Crystal; Theory; Unit cell volume (Z = 1) [Å³]
tausonite (TiSrO3); DFT-r2SCAN; 59.98